- orthorhombic CaZn₁₀In [Pmmm]: r2SCAN reflectance (450 nm) 75 %, reflectance (550 nm) 73 %, reflectance (633 nm) 75 %, reflectance (650 nm) 75 %
- LaScAl2O6 [P-3m1], +1.5% uniaxial strain along [11-20]: HSE06 onset of strong absorption (10 per μm) 5.611 eV, reflectance at 589 nm 9.984 %, refractive index at 589 nm 1.924, extinction coefficient at 589 nm 0.000, refractive index at 193 nm 2.521, extinction coefficient at 193 nm 0.446
- triclinic CsGa₃Te₈Cl₁₂ [P1], start: HSE06: GW (G0W0@HSE06) calculated band gap 2.37 eV
- monoclinic Ba₂CuTeO₆ [C2/m]: r2SCAN largest spin moment within a sphere 0.64 μB
- film of P-6m2 LiPd (10-11) on Fm-3m Cu (110), lattice match 3: r²SCAN+rVV10 work of separation 2.57 J/m², shortest distance across 2.38 Å, contact potential -0.868 eV
- orthorhombic MnCu₅ [Cmmm]: r2SCAN interband ε2 (3 eV) 15, interband ε2 (5 eV) 5.5
- ScNi4Zn [F-43m]: r2SCAN unscreened plasma energy of free electrons 4.03 eV, lowest plasmon 12.32 eV, plasmonic quality −ε1/ε2 at 633 nm 0.91, sunlight absorbed by an opaque piece 35 %, daylight through a 10 nm film 29 %, mean interband ε2 from 800 to 2500 nm 58
- CuSi [Immm]: r2SCAN mean Bader charge (Cu) -0.08 e, mean Bader charge (Si) 0.08 e